DFT results

Task: estimate the GGA-PBEsol result for KAu2PSe4 [I222] (at 6 GPa).
Answer: lowest optical phonon at the zone centre (negative if imaginary) -45.15 cm⁻¹

Experimentally, NiI2 (R-3m) has a formation enthalpy of -23 kcal/mol (CdCl2 type, 298 K).
Q: What does r²SCAN give for CdCl2-type NiI2 [R-3m]?
A: The energy of formation is -0.3 eV/atom.

Q: What does r²SCAN give for TbRu2CP [Cmcm]?
A: The field gradient Vzz (P) is 0.86 ×10²¹ V/m² and the field gradient's asymmetry (P) is 0.40.

Task: estimate the r²SCAN result for BaLaZn2Si2 [P-3m1].
Answer: field gradient Vzz (Ba) -7.85 ×10²¹ V/m², field gradient's asymmetry (Ba) 0.00, quadrupole coupling size (Ba) 44.8 MHz, highest NQR line (Ba) 22.4 MHz, field gradient Vzz (La) 2.08 ×10²¹ V/m² and field gradient's asymmetry (La) 0.00

Q: What does r²SCAN give for AgGeTeO6 [C2/c]?
A: The mean electron mass is 3.20 m_e.

Task: estimate the r²SCAN result for Zr5Pb3 [P63/mcm].
Answer: resistivity times mean free path along worst axis 38.4 ×10⁻¹⁶ Ω m²

Task: estimate the r²SCAN result for Hf5Rh2In4 [Pbam].
Answer: reflectance (450 nm) 52 %, reflectance (550 nm) 55 %, reflectance (633 nm) 57 % and reflectance (650 nm) 56 %

Task: estimate the r²SCAN result for Ra2LuRuO6 [Fm-3m].
Answer: field gradient Vzz (Ru) 0.03 ×10²¹ V/m², field gradient's asymmetry (Ru) 0.00, quadrupole coupling size (Ru) 0.332 MHz, highest NQR line (Ru) 0.100 MHz, field gradient Vzz (O) 6.45 ×10²¹ V/m² and field gradient's asymmetry (O) 0.02

Task: estimate the r²SCAN result for LaPdAg [P-62m].
Answer: colour CIELAB (L*) 73, colour CIELAB (a*) 5, colour CIELAB (b*) 7 and colour CIELAB (C*) 9

Task: estimate the LAK result for Cs2SnSb2 [Ibam] (remark: doubtful: it includes the strain energy of another functional's geometry).
Answer: energy of formation -0.5 eV/atom

Task: estimate the r2SCAN+rVV10 and r2SCAN result for SiSb [C2/m].
Answer: electron Frohlich coupling 0.031, electron polaron binding 0.65 meV, hole Frohlich coupling 0.038, hole polaron binding 0.74 meV and mean longitudinal polar phonon 20 meV

Task: estimate the r2SCAN + spin-orbit coupling result for p-type conduction in Ir2S3 [Pbcn] (remark: The undoped crystal's own electrons and holes change the coefficient by 10 μV/K or more up to 10¹⁸ per cm³ at 900 K, and the second set's often at heavier doping and lower temperature too. Those values hang on the gap, and on giving electrons and holes the same relaxation time. r2SCAN usually makes a gap too narrow).
Answer: highest power factor over relaxation time (with a coefficient of at least 100 microvolt per K, 300 K) 4.5 ×10¹⁰ W/(m K² s)

Q: What does r²SCAN give for Y2Zr2O5S2 [I4/mmm]?
A: The elastic constant (C11) is 238 GPa, the elastic constant (C12) is 65.9 GPa, the elastic constant (C13) is 104 GPa, the elastic constant (C33) is 220 GPa, the elastic constant (C44) is 33.4 GPa and the elastic constant (C66) is 81.5 GPa.

Q: What does r²SCAN give for Hf2Zr3Zn [P4/mmm]?
A: The quadrupole coupling size (Zn) is 5.49 MHz and the highest NQR line (Zn) is 1.65 MHz.

Task: estimate the r2SCAN+U result for AlWO4 [P21/c].
Answer: bulk modulus 243 GPa

Q: What does r2SCAN+rVV10 give for Fm-3m Al(100) on Pnma CaZrO3(010)?
A: The shortest distance across is 1.85 Å and the interface dipole is 1.59 eV.